First-principles data

| Compound | Symmetry | Functional | Remark | Net magnetic moment per formula unit [μB] |
|---|---|---|---|---|
| PtNi2 | P-3m1, trigonal | DFT (PBE) | another spin order may be lower | 1.60 |